InAgRb2F6 in Fm-3m by DFT-r2SCAN -> splitting of the top two valence bands 0.00 eV
TiPb3O5 in P21 by DFT-r2SCAN -> splitting of the top two valence bands 0.14 eV
La3SbO7 in Cmcm by DFT-r2SCAN -> splitting of the top two valence bands 0.02 eV
H3Br2I in Cmc21 by r2SCAN+rVV10 -> splitting of the top two valence bands 0.00 eV
Cs3DyY2Se6 in C2/m by r2SCAN+rVV10 -> splitting of the top two valence bands 0.00 eV
Zn(H2PO2)2·H2O in P21/c by DFT-r2SCAN -> splitting of the top two valence bands 0.00 eV
BaSiF6 in Fm-3m by DFT-r2SCAN -> splitting of the top two valence bands 0.00 eV
C12H17N3O7 in P-1 by r2SCAN+rVV10 -> splitting of the top two valence bands 0.21 eV